DFT results

| formula | symmetry | method | result |
|---|---|---|---|
| tetragonal CaZnSi | #129 | DFT-PBEsol | conventional cell volume 118.9 Å³; number of formula units Z 2; volume per atom 19.82 Å³ |
| orthorhombic NaInTe2 | #33 | r2SCAN+rVV10 | conventional cell volume 605.6 Å³; number of formula units Z 4; volume per atom 37.85 Å³ |
| Sr3In2O5Br2 | I4/mmm | r2SCAN+rVV10 | conventional cell volume (24 atoms) 435.6 Å³ |
| tetragonal K2O (potassium oxide) | #136 | PET-MAD-S 1.6 (machine-learned potential) | conventional cell volume 152.9 Å³; number of atoms in the cell 6 |
| tetragonal Sr2Sb | #139 | r2SCAN+rVV10 | conventional cell volume 445.1 Å³; number of atoms in the cell 12 |
| AgAl5 | P4/mmm | EAM (force field) | conventional cell volume 99.80 Å³; number of formula units Z 1 |
| orthorhombic Al7CrTa16O48 | #69 | DFT (r2SCAN) | conventional cell volume 3096 Å³; number of atoms in the cell 288; volume per atom 10.75 Å³ |
| tetragonal Ga2AlAs3 | #119 | GFN1-xTB (tight binding) | conventional cell volume (Z = 2) 278.6 Å³; volume per atom 23.22 Å³ |